Mg2Au4ZnAl [R-3m] was studied in r²SCAN, where its hull distance equals 22 meV per atom, its E_coh equals 3.23 eV atom⁻¹, its N(EF) equals 0.26 per eV per atom, its γ_bare equals 4.80 mJ/(mol K²), its mass density equals 11.65 g cm⁻³ and its formation energy per atom including spin-orbit coupling equals -0.470 eV atom⁻¹.
A (110)-oriented surface of tetragonal TaPd [P4/nmm] (slab thickness = 7.0 Å) was studied in PBEsol+DMFT, where its Sommerfeld coefficient γ equals 3.752 mJ/(mol K²).
monoclinic LaY3S6 [P21/m] was studied in r²SCAN, where its phonon entropy Sph(50 K) equals 26 J/(mol K), its phonon entropy Sph(100 K) equals 93 J/(mol K), its phonon entropy Sph(200 K) equals 217 J/(mol K), its phonon entropy Sph(298 K) equals 305 J/(mol K), its phonon entropy Sph(600 K) equals 472 J/(mol K) and its phonon entropy Sph(1000 K) equals 598 J/(mol K).
Within PBEsol+DMFT, tetragonal Ge5MoRh4 [P4/mmm] is found to have a Sommerfeld coefficient γ of 14.85 mJ/(mol K²).